## Sr3ZnAl4 [Pmmn]
r²SCAN results
r2SCAN electron-phonon resistivity at 300 K in the lowest-resistivity direction, including any SOC correction: 22.05 uOhm cm

## Zn-Al compound ZnAl4 [I4/m, #87], spin-orbit: if heavy
r²SCAN results
r2SCAN electron-phonon resistivity at 300 K in the lowest-resistivity direction, including any SOC correction: 2.80 uOhm cm
resistivity along the most resistive direction divided by that along the least resistive (r²SCAN, any spin-orbit correction included): 1.14
phonon contribution to the resistivity at 77 K from Ziman's formula with the r2SCAN functional and any spin-orbit coupling (SOC) correction: 0.37 uOhm cm
temperature coefficient of the phonon-limited resistivity at 300 K (r2SCAN, with any spin-orbit correction): 0.385 % per K
r2SCAN Drude scattering time τ of electrons at 300 K, including any SOC correction: 11.7 fs
unscreened free-carrier plasma energy (r2SCAN meta-GGA, any SOC correction included): 11.68 eV

## Nb3C (niobium carbide) [Pmmn, #59]
r²SCAN results
r2SCAN electron-phonon resistivity at 300 K in the lowest-resistivity direction, including any SOC correction: 22.78 uOhm cm

## Co-Be-Al compound Co4Be17Al3 [P-4m2, #115]
r²SCAN results
r2SCAN electron-phonon resistivity at 300 K in the lowest-resistivity direction, including any SOC correction: 25.16 uOhm cm